Computed values

Crystal & Symmetry & System & Functional & Remark & Result \\
\hline
V4MnFe & C2/m & - & DFT (r2SCAN) & - & V 3d PDOS per atom integrated over occupied states 4.0; vanadium 3d band centre (filled states only, Fermi level at zero) -1.77 eV; Mn 3d PDOS per atom integrated over occupied states 5.9; manganese 3d band centre (filled states only, Fermi level at zero) -2.24 eV; Fe 3d PDOS per atom integrated over occupied states 6.8; iron 3d band centre (filled states only, Fermi level at zero) -2.69 eV \\
SrAl2S4 & Fddd & Al vacancy, site 32h at 0.08 0.3 0.25 & r2SCAN with HSE06 band edges & further charges may be stable & E(2+/3+) - E_VBM 0.32 eV; E_CBM - E(2+/3+) 4.49 eV; E(1+/2+) - E_VBM 0.84 eV; E_CBM - E(1+/2+) 3.98 eV; E(1-/1+) - E_VBM 1.89 eV; E_CBM - E(1-/1+) 2.92 eV \\
thallium pentasulfide & #19 & - & r2SCAN+rVV10 & - & K0 20 GPa \\
Bi2NbO5 & P21/c & - & r2SCAN+rVV10 & - & cell volume per atom 15 A^3/atom \\
Y2Zr3N6 & C2/m & - & DFT (r2SCAN) & - & calculated density 5.73 g/cm3; decomposition energy (negative if stable) 62 meV/atom; cohesive energy (E_coh) 6.75 eV per atom \\
BaCu(CO3)F2 & Pbcm & - & DFT (r2SCAN) & - & mean on-site force constant Φii of Ba 79 N/m; mean on-site force constant Φii of Cu 236 N/m; mean on-site force constant Φii of C 906 N/m; mean on-site force constant Φii of O 407 N/m; mean on-site force constant Φii of F 85 N/m \\
SrEu2SbBr3 & #123 & - & r2SCAN+rVV10 & - & volume-specific absorption cross-section σ_abs/V of a small sphere in H₂O (400–700 nm) 9.4 μm²/μm³; volume-specific absorption cross-section σ_abs/V of a small sphere in H₂O (700–1350 nm) 2.5 μm²/μm³ \\
potassium nitrite & #14 & - & DFT (r2SCAN) & - & max. phonon frequency 1360 cm-1; mean phonon frequency 379 cm-1; Debye temperature from the first moment of the phonon density of states 726 K; largest phonon DOS gap 595 cm-1; E_ZPE 70.4 meV/atom; specific heat cv at 298 K 0.895 J g⁻¹ K⁻¹ \\
La4Ge2As & #122 & - & DFT (r2SCAN) & - & germanium 4p band centre (filled states only, Fermi level at zero) -1.63 eV; As 4s PDOS per atom integrated over occupied states 1.5; arsenic 4s band centre (filled states only, Fermi level at zero) -10.62 eV; As 4p PDOS per atom integrated over occupied states 3.7; arsenic 4p band centre (filled states only, Fermi level at zero) -2.76 eV \\
MnTaMoO6 & #102 & temperature: 600 K & r2SCAN+U & - & single-grain lattice thermal conductivity κl (a axis, 100 nm grain) 2.5 W/(m K); b-axis lattice thermal conductivity of a single 100 nm grain 2.5 W/(m K); phonon thermal conductivity in the c direction inside one 100 nm grain 1.9 W/(m K) \\
BaCaBiBr(10-11) & #166 & 9.0 Å thin film & hybrid DFT (HSE06) & - & average distance from each atom to its closest neighbor 3.139 Å; film thickness measured between the outermost atomic centers 7.870 Å; minimum nearest-neighbour distance 3.077 Å \\
K2CrSi3O9 & P1 & - & PBE+U & - & calculated E_CBM − E_VBM over the mesh k-points only (may exceed the true Eg, taken as 0 if below 0.1 eV) 1.22 eV \\
defect chalcopyrite HgIn2Te4 & I-4 & - & r2SCAN+rVV10 shifted to the HSE06 gap & - & calculated excess of the optical onset over the energy gap 0.06 eV; threshold energy for direct absorption of 10 per micrometer 2.25 eV; α at 589 nm (direct transitions only) 6.2 per μm; ideal solar cell efficiency η (thickness L = 0.5 μm, direct absorption) 30.7 % \\
ZrReSi & #189 & - & DFT (r2SCAN) & - & unscreened plasma frequency ωp from the r²SCAN functional 2.27 eV; r2SCAN resistivity of a square wire of width 8 nm at room temperature 37.9 μΩ cm; phonon contribution to the resistivity at 77 K (Ziman formula, r2SCAN meta-GGA) 5.03 μΩ cm; Drude scattering time τ at room temperature 20.14 fs; phonon-limited (1/ρ)(dρ/dT) at room temperature from r2SCAN 0.394 % per K; ρ_max/ρ_min over crystal directions in r2SCAN 2.88 \\
NH4CN7 & #4 & - & r2SCAN+rVV10 & - & specific heat cv at 298 K 1.11 J g⁻¹ K⁻¹ \\
VNi5 & #12 & - & DFT (r2SCAN) & - & elastic constant C11 359 GPa; elastic constant C12 195 GPa; elastic constant C13 139 GPa; elastic constant C22 312 GPa; elastic constant C23 203 GPa; elastic constant C33 356 GPa \\
Sr3Rh4Ge4 & I-43m & - & DFT (r2SCAN) & - & ε1 at 633 nm -0.67; imaginary dielectric function ε2(633 nm) 13 \\
CsPuCl14 & #5 & - & r2SCAN+rVV10 & - & bare plasma frequency ωpl 1.87 eV; vF,rms 3.69 ×10⁵ m/s; ρλ 90.2 ×10⁻¹⁶ Ω m²; largest principal value of ωp 3.23 eV; figure of merit ρλ along the optimal transport axis 31.6 ×10⁻¹⁶ Ω m²; current spin polarization -32 % \\
tetragonal HgI2(001) covered by orthorhombic Y4C5(010) & - & - & r2SCAN+rVV10 & - & shortest nearest-neighbor distance across the interface 2.97 Å; dipole potential step across the interface -1.31 eV \\
CaAu2F8 & Pnnm & - & DFT (r2SCAN) & - & E_hull 28 meV/atom; cohesive energy (E_coh) 3.50 eV per atom; calculated density 5.66 g/cm3; formation energy per atom including spin-orbit coupling -2.067 eV per atom \\
potassium metaphosphate & #14 & point defect Ca_K, reduced coordinates (0.23, 0.08, 0.88), position 4e & hybrid DFT (HSE06) & - & E(1-/1+) - E_VBM 5.42 eV; E_CBM - E(1-/1+) 1.61 eV \\
Ba2SrFeN3 & R-3 & - & DFT (r2SCAN) & - & cell volume per atom 21 A^3/atom \\
ordered PbGeS0.5Te1.5 & #160 & under biaxial strain of +3.6% in the (0001) plane, other dimensions fixed & RS-DDH & - & calculated VBM–CBM gap 1.2 eV \\
Cs3Pb2NpSe6 & #12 & - & r2SCAN+rVV10 & - & avg. Bader charge (Cs) 0.77 e; avg. Bader charge (Pb) 0.97 e; avg. Bader charge (Np) 1.90 e; avg. Bader charge (Se) -1.03 e \\
K2ThBr8 & C2/m & - & r2SCAN with spin–orbit coupling & - & SOC-induced valence-band spin splitting 0.00 meV; α (VB spin splitting) 0.00 eV Å; conduction-band spin splitting 0.00 meV; coefficient α of the linear-in-k spin splitting in the conduction band 0.00 eV Å \\
TiVO4 & #65 & - & r2SCAN+U & - & K0 250 GPa \\
amorphous In0.57Ge0.22Sn0.13Si0.08O1.715 & - & - & r2SCAN+rVV10 & a learned potential made the glass; this method failed its lab check; its conductivities tend to be low & harmonic (Allen-Feldman) thermal conductivity at 100 K 0.394 W/(m K); harmonic (Allen-Feldman) thermal conductivity at 150 K 0.512 W/(m K); harmonic (Allen-Feldman) thermal conductivity at 200 K 0.590 W/(m K); harmonic (Allen-Feldman) thermal conductivity at 250 K 0.643 W/(m K); harmonic (Allen-Feldman) thermal conductivity at 400 K 0.725 W/(m K); harmonic (Allen-Feldman) thermal conductivity at 500 K 0.750 W/(m K) \\
α-Pt2Si(101) covered by α-Ti2Se(100) & - & - & r2SCAN+rVV10 & - & work of separation 2.82 J/m^2; shortest nearest-neighbor distance across the interface 2.39 Å; Φ(Ti2Se) − Φ(Pt2Si) -1.16 eV \\
TaW5 & #65 & - & vdW-DF3-opt1 & - & DOS within ~0.2 eV of EF 0.392 states/eV per atom \\
LaYZn2As2O2 & P4mm & La vacancy, in the growth that favours it most & r2SCAN with HSE06 band edges & further charges may be stable & defect formation energy of the +1 charge state for EF at the valence band edge 4.13 eV; defect formation energy of the -3 charge state for EF at the valence band edge 4.91 eV \\
In5GaS6 & #11 & - & DFT (r2SCAN) & - & E_hull 79 meV/atom; cohesive energy (E_coh) 3.35 eV per atom; calculated density 4.61 g/cm3 \\
RbMgGaF6 & #74 & - & DFT (r2SCAN) & - & electron band mass 0.56 m_0 \\